First-principles data

Compound	Symmetry	Functional	Result
SrB6	Pm-3m, cubic	DFT (PBEsol)	unit cell volume 72.64 Å³; number of formula units Z 1; volume per atom 10.38 Å³
LiAg2CeCl8	P2/m, monoclinic	r2SCAN+rVV10	unit cell volume 294.2 Å³; number of atoms in the cell 12
La6Te4SO	C2/m	PET-MAD-S 1.6 (machine-learned potential)	cell volume 705.5 Å³; number of atoms in the cell 24
Zr2TiAu	P4/mmm, tetragonal	EAM (force field)	volume of the conventional unit cell (4 atoms) 83.66 Å³
TaMo5N6	C2/m	DFT (PBE)	volume of the conventional unit cell 246.4 Å³; number of atoms in the cell 24
FeSnF4	Cmmm, orthorhombic	SevenNet-0 (machine-learned potential)	unit-cell volume (Z = 2) 187.8 Å³
LaYCu2Si2	P-3m1, trigonal	HSE06 hybrid DFT	unit cell volume 120.3 Å³; number of atoms in the cell 6
Ni2CuSi2	Cmcm	r2SCAN meta-GGA	conventional cell volume (Z = 16) 920.0 Å³; volume per atom 11.50 Å³
Se4O9	R-3, rhombohedral	vdW-DF3-opt1	cell volume V (hexagonal axes) 966.0 Å³; number of formula units Z 6
ZrRuP	Pnma, orthorhombic	PET-MAD-S 1.6 (machine-learned potential)	unit cell volume 183.7 Å³; number of formula units Z 4
NpAlGa	P6/mmm	DFT (PBEsol)	cell volume (12 atoms) 215.8 Å³
CuFe2TaO6	R3	r2SCAN meta-GGA	unit cell volume (hexagonal axes, 30 atoms) 321.6 Å³